crystal	space group	functional	zz component of the O electric-field-gradient tensor in its principal axis system [×10²¹ V/m²]	EFG asymmetry parameter η at the O site	magnitude of the O quadrupole coupling constant [MHz]	highest ν_NQR(O) [MHz]
OSe2Sr3	C2/c, monoclinic	r2SCAN+rVV10	-0.90	0.57	0.560	0.159